First-principles data

Task: estimate the spin-polarised G0W0 from HSE06 (with PBE+U's spin-orbit coupling added) result for Cd$_{3}$Mn$_{2}$O$_{5}$ (C2/m, #12) (start: HSE06).
Answer: fundamental gap from one-shot GW on top of HSE06 including spin–orbit effects 1.46 eV, conduction band edge spin splitting (HSE06+G0W0 with SOC) 0.00 eV and HSE06+G0W0+SOC energy of the lowest empty d level relative to the conduction band minimum 4.65 eV